1. K3InBr4 (I4/mmm), +3.6% biaxial strain in the (001) plane: DSH calculated energy band gap 4.66 eV
2. Ni5GaSe8 (F-43m): r²SCAN calculated energy band gap 0.00 eV